Computed values

Q: What does r²SCAN give for CrC2 (space group P6/mmm) (remark: not the ground state)?
A: The unit cell volume (Z = 1) is 24.11 Å³ and the volume per atom is 8.038 Å³.

Task: estimate the r²SCAN+rVV10 result for NbS3 (space group #11).
Answer: unit cell volume (Z = 2) 149.0 Å³ and volume per atom 18.63 Å³

Task: estimate the PET-OMAD-S (machine-learned potential) result for LaYV2O8 (space group I-4m2).
Answer: conventional cell volume 341.4 Å³ and number of atoms in the cell 24

Task: estimate the GFN1-xTB (tight binding) result for ordered Ge0.1Si0.9 (space group #82).
Answer: unit cell volume (20 atoms) 444.5 Å³

Task: estimate the TPSS result for Hf2ZrPbO8 (space group P-42m).
Answer: volume of the conventional unit cell 137.9 Å³ and number of formula units Z 1

Q: What does r²SCAN give for NbTaC2 (space group #123)?
A: The cell volume V is 44.79 Å³, the number of formula units Z is 1 and the volume per atom is 11.20 Å³.

Q: What does PBE0 give for L12 CoPt3?
A: The volume of the conventional unit cell is 58.68 Å³ and the number of atoms in the cell is 4.

Q: What does HSE12 give for Mo2WTiSi4 (space group #25)?
A: The cell volume V (Z = 1) is 116.5 Å³.

Task: estimate the HSE06 result for Ba3Mo2O9 (space group #167).
Answer: unit-cell volume (hexagonal axes, Z = 6) 1243 Å³

Task: estimate the r²SCAN+rVV10 result for CdSiTe3 (space group R-3).
Answer: unit cell volume (hexagonal axes) 910.8 Å³ and number of formula units Z 6

Task: estimate the PBEsol result for CaI2 (space group #136).
Answer: unit-cell volume (6 atoms) 247.1 Å³

Q: What does r²SCAN+SOC give for ordered Ba0.5Sr0.5AgZn (space group #164)?
A: The unit-cell volume (6 atoms) is 164.5 Å³.